First-principles data

We ran PET-OMAD-S (machine-learned potential) on Ca2ScWS3O3 in P1 and found that its lowest zone-center optical phonon frequency (negative if imaginary) is 89.19 cm^-1.
When cubic KSrBi in F-43m is calculated with vdW-DF2, the enthalpy of formation is -0.8 eV per atom.